Computed values

Compound  Symmetry  Functional  Remark  Result
ScHfRh2  Fm-3m  rev-vdW-DF2  -  conventional cell volume (Z = 4) 268.8 Å³
AlGa$_2$N$_3$  Cm, monoclinic  DFT-PBE  -  conventional cell volume 273.1 Å³; number of formula units Z 4; volume per atom 11.38 Å³
InPdScMg  F-43m, cubic  DFT-PBEsol  -  conventional cell volume 299.1 Å³; number of atoms in the cell 16; volume per atom 18.69 Å³
Cs3RbCd2Pb2  Pm  DFT-PBEsol  -  conventional cell volume 355.6 Å³; number of formula units Z 1
fcc platinum  -  BLYP  -  conventional cell volume 66.66 Å³; number of atoms in the cell 4; volume per atom 16.67 Å³
Hf$_6$GaN$_3$  P2$_1$/m, monoclinic  DFT (r2SCAN)  -  conventional cell volume 305.8 Å³; number of formula units Z 2
L12 Tl$_3$La  Pm-3m, cubic  DFT-PBEsol  -  conventional cell volume 110.1 Å³; number of atoms in the cell 4
YSAt  P2$_1$/m, monoclinic  DFT (r2SCAN)  -  conventional cell volume (Z = 2) 225.4 Å³
ordered AgHgPSe$_{1.5}$S$_{2.5}$  P1, triclinic  DFT (LDA)  -  conventional cell volume (14 atoms) 300.7 Å³; volume per atom 21.48 Å³
MnTlSn  I4mm  DFT (r2SCAN)  doubtful: it relaxed to a cell whose proportions differ from the given one's by over 8%  conventional cell volume 143.9 Å³; number of atoms in the cell 6; volume per atom 23.99 Å³
Hg2FI  I4mm  DFT (r2SCAN)  -  conventional cell volume 245.1 Å³; number of formula units Z 2; volume per atom 30.64 Å³
CoSc$_5$  C2/m, monoclinic  MACE-MPA-0 (machine-learned potential)  -  conventional cell volume (Z = 2) 260.0 Å³
NbTiSr$_2$O$_6$  I4/m, tetragonal  SevenNet-l3i5 (machine-learned potential)  -  conventional cell volume 258.1 Å³; number of formula units Z 2
ordered Zn$_{0.8}$Cd$_{0.2}$S$_{0.4}$Te$_{0.6}$  Cm, monoclinic  PET-MAD-S 1.6 (machine-learned potential)  -  conventional cell volume (20 atoms) 517.4 Å³
BAl$_3$N$_3$Sb  P3m1, trigonal  rev-vdW-DF2  -  conventional cell volume 105.4 Å³; number of formula units Z 1
Pt2Au2IrO5  C2/m  DFT (r2SCAN)  -  conventional cell volume (Z = 4) 544.4 Å³; volume per atom 13.61 Å³
InGa2Al3As6  R3  DFT (r2SCAN)  -  conventional cell volume (hexagonal axes, 36 atoms) 852.1 Å³
SnCaSe$_2$  P4/mmm, tetragonal  DFT (r2SCAN)  -  conventional cell volume (4 atoms) 107.7 Å³; volume per atom 26.93 Å³
PbRb$_4$Cl$_6$  R-3c, rhombohedral  PET-MAD-S 1.6+D3(BJ) (machine-learned potential)  -  conventional cell volume (hexagonal axes, Z = 6) 2177 Å³
MgBeSi2As3P  P1  PET-OMAD-S (machine-learned potential)  -  conventional cell volume 163.1 Å³; number of atoms in the cell 8
W2Pt  Fm-3m  SevenNet-l3i5 (machine-learned potential)  -  conventional cell volume (12 atoms) 223.9 Å³
ordered Ta$_{0.4}$Nb$_{0.6}$N  C2, monoclinic  PET-OMat-S (machine-learned potential)  -  conventional cell volume (20 atoms) 221.0 Å³
Cs2HgPdCl6  I4/mmm  DFT-PBE  -  conventional cell volume (Z = 2) 643.6 Å³; volume per atom 32.18 Å³
HgNa$_2$Te$_2$  P2$_1$/m, monoclinic  SG4  -  conventional cell volume (Z = 2) 273.6 Å³
Zr2TeSe  P-1  DFT-PBEsol  -  conventional cell volume 171.4 Å³; number of formula units Z 2; volume per atom 21.43 Å³
thallium bismuth selenide  R-3m, rhombohedral  WC  -  conventional cell volume (hexagonal axes, Z = 3) 344.0 Å³
InC  Fm-3m, cubic  MACE-MPA-0 (machine-learned potential)  -  conventional cell volume 115.4 Å³; number of formula units Z 4; volume per atom 14.43 Å³
Sn$_3$Rh$_5$  Cmmm, orthorhombic  PET-MAD-S 1.6 (machine-learned potential)  -  conventional cell volume 255.5 Å³; number of formula units Z 2; volume per atom 15.97 Å³
Sr3As4  Fdd2  MACE-MPA-0 (machine-learned potential)  -  conventional cell volume 1612 Å³; number of atoms in the cell 56
SrLi2GeS2Se2  C2  rev-vdW-DF2  -  conventional cell volume 363.0 Å³; number of formula units Z 2
Ni$_4$CoPd$_4$  I4/mmm, tetragonal  EAM (force field)  -  conventional cell volume 232.3 Å³; number of formula units Z 2
BaSr$_5$  P4/mmm, tetragonal  PBEsol+D3(BJ)  -  conventional cell volume 295.5 Å³; number of formula units Z 1